crystal & space group & theory & result \\
\hline
NbVMn$_{2}$ intermetallic & Pmma & r2SCAN & mean Bader charge (Nb) 0.50 e; mean Bader charge (V) 0.59 e; mean Bader charge (Mn) -0.55 e \\
CrB-type ThCo & - & r2SCAN & unscreened plasma energy of free electrons 5.41 eV; least unscreened plasma energy over polarisations 4.02 eV; lowest plasmon 13.60 eV; plasmonic quality −ε1/ε2 at 633 nm 0.02; sunlight absorbed by an opaque piece 37 %; daylight through a 10 nm film 15 % \\